Calculated properties

Q: What does r²SCAN give for the Zr-Co-Ni compound Zr8Co2Ni (#12)?
A: The formation energy relative to the convex hull is 88 meV/atom, the cohesive energy is 5.53 eV atom⁻¹, the N(E_F) is 0.78 per eV per atom, the band value of the electronic specific heat coefficient is 20.4 mJ/(mol K²) and the ρ is 7.02 g/cm^3.

Task: estimate the r²SCAN result for Mg2Pd8Se (magnesium palladium selenide) (#71).
Answer: formation energy relative to the convex hull 70 meV/atom, cohesive energy 3.91 eV atom⁻¹, N(E_F) 0.33 per eV per atom, band value of the electronic specific heat coefficient 8.7 mJ/(mol K²) and ρ 9.36 g/cm^3

Task: estimate the r²SCAN result for EuRhIrSi2 (europium rhodium iridium silicide) (#119).
Answer: formation energy relative to the convex hull 0.0 meV/atom, cohesive energy 5.88 eV atom⁻¹, N(E_F) 0.51 per eV per atom, band value of the electronic specific heat coefficient 6.05 mJ/(mol K²), ρ 9.78 g/cm^3 and formation energy per atom including spin-orbit coupling -1.063 eV atom⁻¹

Q: What does r²SCAN give for the Nb-Mo compound Nb5Mo3 (#123)?
A: The formation energy relative to the convex hull is 0.0 meV/atom, the cohesive energy is 6.24 eV atom⁻¹, the N(E_F) is 0.70 per eV per atom, the band value of the electronic specific heat coefficient is 13.12 mJ/(mol K²) and the ρ is 9.17 g/cm^3.